Simulation summary

SrSnO3 in Imma, #74, ε_biax = +2% in the (100) plane | LMBJ (remark: doubtful) | directional harmonic mean hole mass ⟨1/mh*⟩⁻¹ 1.711 m_0
Na3Li3Fe2F12 fluoride garnet | r2SCAN+U | E above hull 0.0 meV per atom | mass density 3.06 g/cm^3; vs measured: density 2.995 g/cm³ (garnet, powder, experimental density, not X-ray)
ZrSi2N4 in R3m, #160 | rVV10 | calculated VBM–CBM gap 2.09 eV
V5Ge3B in P6_3/mcm, #193 | r2SCAN | Fermi-level DOS projected onto V 3d orbitals (per eV per V atom) 0.76 | Fermi-level DOS projected onto Ge 4s orbitals (per eV per Ge atom) 0.003 | Fermi-level DOS projected onto Ge 4p orbitals (per eV per Ge atom) 0.045 | Fermi-level DOS projected onto B 2p orbitals (per eV per B atom) 0.036